Simulation summary

With DFT (r2SCAN), we obtain for the (100) surface of Sc2Rh5ZnB2 (space group P4/mbm) (ending in RhZn over Rh) a WF of 3.9 eV.
With rev-vdW-DF2, we obtain for Ba2CN2H2 (space group P-3m1) a C44 of -4.45 GPa.
Calculations on Ta2SeS3 (space group P-6m2) with r2SCAN+rVV10 yield a Fermi-level density of states of 0.47 per eV per atom.
With r2SCAN+U, we obtain for Ca2FeWO6 (space group P-1) a distance to the convex hull of 25 meV per atom and a calculated density of 5.79 g/cm^3.
With DFT (r2SCAN), we obtain for La2Mg5Zn12 (space group R-3m) an electron count per formula unit in the interstitial region of 0.05.
With DFT (r2SCAN), we obtain for La3Al4Ge2 (space group C2/m) a lightness (L*) of 74, a redness (a*) of 3, a b* (CIELAB color) of 3 and a chroma C* of 4.
With DFT (r2SCAN), we obtain for Co5Sn7 (space group I4mm) a d ln M/d ln V of 5.11 and a bulk modulus of 97.7 GPa.
Calculations on MgZrCo4 (space group F-43m) with hybrid DFT (HSE06) yield a calculated electronic band gap of 0.0 eV.
With r2SCAN+rVV10, we obtain for Ca(OH)Cl·4H2O (space group P-1) an electric field gradient (EFG) Vzz at calcium nuclei of -2.58 ×10²¹ V/m², an EFG asymmetry (Ca) of 0.91, a Ca quadrupolar coupling constant CQ (absolute value) of 2.55 MHz, a highest pure quadrupole resonance frequency of calcium of 0.497 MHz, an electric field gradient (EFG) Vzz at chlorine nuclei of 1.38 ×10²¹ V/m² and an EFG asymmetry (Cl) of 0.95.
Calculations on HfNiCuZn (space group F-43m) with DFT (r2SCAN) yield a Zn 3d electron count per atom (filled states) of 9.9 and a centre of gravity of the occupied Zn 3d states with respect to the Fermi energy of -7.22 eV.
With DFT (r2SCAN), we obtain for In2AlCrSe6 (space group C2/c) an In 5s electron count per atom (filled states) of 1.0, an indium 5s band centre (filled states only, valence band top at zero) of -6.31 eV, an In 5p electron count per atom (filled states) of 1.5, an Al 3p electron count per atom (filled states) of 1.8, a Cr 3d electron count per atom (filled states) of 4.7 and a chromium 3d band centre (filled states only, valence band top at zero) of -2.28 eV.
With r2SCAN+SOC, we obtain for neutral vanadium on the niobium site in NbVC (space group C2/m) (36-site supercell, all Δμ = 0 relative to the elemental phases) (remark: doubtful: it includes the strain energy of another functional's geometry) an energy of formation of 0.0 eV.